Computed values

| Crystal | Symmetry | Case | Method | Remark | Result |
|---|---|---|---|---|---|
| LiLaEuS3 | C2/m | - | r²SCAN | - | mean Bader charge (Li) 0.90 e; mean Bader charge (La) 1.86 e; mean Bader charge (Eu) 1.55 e; mean Bader charge (S) -1.44 e |
| C16H11NO2 | P-1, no. 2 | - | r2SCAN+rVV10 | - | energy above hull 186 meV/atom; cohesive energy 5.44 eV/atom; density 1.48 g/cm³ |
| ordered Ta0.8Nb0.2 | I4/m, no. 87 | - | PBEsol + spin-orbit coupling | - | phonon-limited resistivity at 300 K 19.0 μΩ cm |
| LaNi2Al5 | Immm, no. 71 | - | r²SCAN | - | electron phonon coupling lambda 0.25; three lowest branches share of lambda 27 %; superconducting temperature 0.00 K; superconducting temperature anisotropic 0.00 K; Sommerfeld coefficient with phonon enhancement 7.3 mJ/(K² mol of formula units); states of both spins at Fermi level 0.31 per eV per atom |
| N2TeS2 | C2/m, no. 12 | - | r2SCAN+rVV10 and r2SCAN | - | electron Frohlich coupling 2.17; electron polaron binding 49 meV; electron polaron mass 0.42 m_e; mean longitudinal polar phonon 26 meV |
| Ba2BiInS5 | Cmc21, no. 36 | - | B3LYP | - | calculated least direct gap 3.01 eV |
| orthorhombic calcium chloride | Pnnm, no. 58 | - | r²SCAN | - | magnetic moment 0.00 μB per atom |
| C18H14OS2 | P-1 | - | r2SCAN+rVV10 | - | hole mass (at 4° from a) 1.8 m_e; hole mass (at 11° from [01−1]) 19 m_e; hole mass (at 6° from [1−1−1]) 22 m_e |
| CdInSbTe | R3m, no. 160 | conduction electrons | r2SCAN + spin-orbit coupling | The undoped crystal's own electrons and holes change the coefficient by 10 μV/K or more up to 10¹⁸ per cm³ at 900 K, and the second set's often at heavier doping and lower temperature too. Those values hang on the gap, and on giving electrons and holes the same relaxation time. r2SCAN usually makes a gap too narrow. HSE06 gives these bands a gap of 0.55 eV | Seebeck coefficient at 900 K (doping 1e+18 per cm³) -183 μV/K; Seebeck coefficient at 900 K (doping 1e+19 per cm³) -125 μV/K |
| thallium bismuth selenide (TlBiSe2) | R-3m, no. 166 | 300 K | r2SCAN+rVV10 | - | median free path (heat carriers) 10 nm; median speed (heat carriers) 1.4 km/s; median lifetime (heat carriers) 7.3 ps |
| MgIn2S4 | Fd-3m | Co on Mg's site | HSE06 | - | transition level above valence band (0/-1) 2.73 eV; transition level below conduction band (0/-1) 0.02 eV |
| Mg3Cu2Ga3 | Cmcm | - | r²SCAN | - | electrons per atom (filled shells, Cu 3d) 9.7; band centre from the Fermi level (filled shells, Cu 3d) -3.68 eV; electrons per atom (filled shells, Ga 4s) 1.5; band centre from the Fermi level (filled shells, Ga 4s) -6.48 eV; electrons per atom (filled shells, Ga 4p) 3.0; band centre from the Fermi level (filled shells, Ga 4p) -2.99 eV |
| Ti6PdSb2 | P-62m, no. 189 | - | r²SCAN | - | electrons per atom (filled shells, Ti 3d) 3.0; band centre from the Fermi level (filled shells, Ti 3d) -1.44 eV; electrons per atom (filled shells, Pd 4d) 9.0; band centre from the Fermi level (filled shells, Pd 4d) -4.43 eV; electrons per atom (filled shells, Sb 5s) 1.5; band centre from the Fermi level (filled shells, Sb 5s) -10.48 eV |
| WRuAg2 | Cmcm, no. 63 | - | PBEsol | - | density 13.46 g/cm³; mean distance to the nearest neighbour 2.609 Å; lattice constant a 5.222 Å; lattice constant b 10.28 Å; lattice constant c 4.602 Å; mean distance from the Ag site to its 12 nearest neighbours 2.820 Å |
| RbTmZnTe3 | Cmcm, no. 63 | - | r2SCAN+rVV10 | - | distance to the next valence band 0.11 eV |
| MgMn3Rh3P4 | P-6m2 | - | r²SCAN | - | largest spin moment within a sphere 3.26 μB |
| VMnB2 | Amm2 | - | r²SCAN | - | elastic constant (C44) 198 GPa; elastic constant (C55) 204 GPa; elastic constant (C66) 248 GPa |
| Sc8IrGa3 | P63mc, no. 186 | - | r²SCAN | - | interband ε2 (3 eV) 13; interband ε2 (5 eV) 7.2 |
| β-BaV2(P2O7)2 | - | 600 K | r2SCAN+U | - | median free path (heat carriers) 5.4 nm; median speed (heat carriers) 2.6 km/s; median lifetime (heat carriers) 2.3 ps |
| Cr2TiO5 | C2/c | - | r2SCAN+U | - | formation energy -2.67 eV per atom |
| Ca3IrCu | Pmmn, no. 59 | - | r²SCAN | - | colour CIELAB (L*) 75; colour CIELAB (a*) -2; colour CIELAB (b*) 6; colour CIELAB (C*) 6 |
| Gd2ZnGa3 | Cm, no. 8 | - | r²SCAN | - | states at the Fermi level per eV per atom of its element (Gd 5d) 0.38; states at the Fermi level per eV per atom of its element (Gd 4f) 0.020; states at the Fermi level per eV per atom of its element (Zn 3d) 0.008; states at the Fermi level per eV per atom of its element (Ga 4s) 0.014; states at the Fermi level per eV per atom of its element (Ga 4p) 0.13 |
| BaIn2BiSb | Pnma, no. 62 | - | r2SCAN+rVV10 | - | density 6.82 g/cm³; energy above competing phases -23 meV/atom; cohesive energy 3.19 eV/atom |
| m-hafnium oxide | - | In_Hf–S_O | PBE0 | In_Hf–S_O(+5) can rearrange into a lower defect; In_Hf–S_O(+5) may not be converged; a level of In_Hf–S_O may be missing | transition level above valence band (+5/+3) 1.52 eV |